[PET-OMAD-S (machine-learned potential)] Nb₇HfN₈ (Pmmm): unit-cell volume (16 atoms) = 169.6 Å³